With r2SCAN meta-GGA, we obtain for the (201) surface of CaCu2Si in Pnma a work function φ of 3.31 eV. With r2SCAN+rVV10, we obtain for the (010) surface of TiWO4 in Cmmm a work function φ of 5.21 eV. Calculations on the (100) surface of La2Y3Pd2 in C2/m (top layer Y, then Y and LaPd) with r2SCAN meta-GGA yield a work function φ of 3.01 eV. Calculations on the (10-11) surface of BiSb2Te4 in R-3m (top layer Te, then Sb, Te and Bi) with r2SCAN+rVV10 yield a work function φ of 4.50 eV. With r2SCAN meta-GGA, we obtain for the (001) surface of Ca2Ir2InSn3 in Cm (ending in Sn over CaIr and In) a work function φ of 4.24 eV. Calculations on the (100) surface of B2 ZrIr (top layer half a layer of Ir, then Zr) with r2SCAN meta-GGA yield a work function φ of 4.35 eV. With r2SCAN meta-GGA, we obtain for the (001) surface of ordered LaMg0.5Zn1.5Pt in Cm (top layer Mg, then LaPt) a work function φ of 3.12 eV. With HISS, we obtain for a (001) film of FeAs (about 9 Å thick, with P for the outermost As) (remark: doubtful) a work function φ of 5.02 eV. Calculations on the (20-1) surface of Nb4RhPt3 in C2/m (top layer Pt, then Nb, Pt, Nb and Rh) with r2SCAN meta-GGA yield a work function φ of 4.14 eV. Calculations on the (10-10) surface of GdCuGe in P63/mmc (top layer half a layer of Gd, then CuGe) with r2SCAN meta-GGA yield a work function φ of 2.67 eV. Calculations on the (110) surface of Hf2In4Sn in P4/mbm with DFT (PBEsol) yield a work function φ of 4.28 eV. Calculations on the (001) surface of IrPt3Si4 in Pm (top layer Si, then Pt, Pt, Si, Si and Pt) with r2SCAN meta-GGA yield a work function φ of 4.96 eV. With r2SCAN meta-GGA, we obtain for the (011) surface of CrFeCoGe in Imm2 (top layer half a layer of Fe, then Ge) a work function φ of 3.84 eV. With r2SCAN+D3(BJ), we obtain for a sheet of Cu2Sb2S5 in C2/m (1 layer) a work function φ of 5.96 eV. Calculations on the (100) surface of Hf13S24 in P-1 (top layer 3 S, then 3 Hf and 3 S) with r2SCAN meta-GGA yield a work function φ of 4.34 eV. Calculations on the (001) surface of SrZn4Ge3 in P4/mmm (top layer half a layer of Sr, then Ge) with r2SCAN meta-GGA yield a work function φ of 2.91 eV. With r2SCAN meta-GGA, we obtain for the (001) surface of SrPtIn6 in P4/mmm (top layer half a layer of Sr, then In) a work function φ of 3.32 eV. With r2SCAN meta-GGA, we obtain for the (111) surface of Na2Pt4Sb3 in Cmce a work function φ of 3.57 eV. With r2SCAN meta-GGA, we obtain for the (10-1) surface of ReGe2 in C2/m a work function φ of 4.76 eV. Calculations on the (0001) surface of Mg3YCu3 in P63/m (thickness t = 6.5 Å) with SOGGA yield a work function φ of 3.67 eV. With r2SCAN meta-GGA, we obtain for the (0001) surface of MgZr3C2 in P63/mmc (top layer Zr, then C) a work function φ of 4.54 eV. Calculations on the (001) surface of Mn2Fe2AsSe2 in P4/nmm with r2SCAN meta-GGA yield a work function φ of 4.10 eV. Calculations on a (101) film of Sr2BiF2 (about 8 Å thick (on the ordered crystal's own axes)) with MS1 (remark: doubtful) yield a work function φ of 2.04 eV. With r2SCAN meta-GGA, we obtain for the (110) surface of Y3Al in Pm-3m a work function φ of 2.72 eV. With r2SCAN meta-GGA, we obtain for the (021) surface of TlNiO3 in Pnma a work function φ of 5.98 eV. Calculations on the (10-11) surface of C14 TiMn2 (top layer TiMn, then Mn) with r2SCAN meta-GGA yield a work function φ of 4.03 eV. With r2SCAN meta-GGA, we obtain for the (100) surface of Ta6SnSb in Pm-3 (top layer half a layer of Ta2Sb, then Ta) a work function φ of 4.19 eV. Calculations on the (113) surface of BaIrGa6 in P4/mmm with r2SCAN meta-GGA yield a work function φ of 3.53 eV. Calculations on the (112) surface of β-SrSi2 (top layer Si, then Sr) with r2SCAN meta-GGA yield a work function φ of 3.58 eV. With r2SCAN meta-GGA, we obtain for the (11-20) surface of Sc6FeTe2 in P-62m (top layer Sc, then 2 Sc and FeTe2) a work function φ of 3.16 eV. With r2SCAN meta-GGA, we obtain for the (100) surface of Bi5Fe2O12 in C2/m (ending in Bi over Bi and 2 O) a work function φ of 4.36 eV. Calculations on the (10-11) surface of Nb7Ir6 in R-3m (13.4 Å film) with DFT-LDA yield a work function φ of 4.32 eV.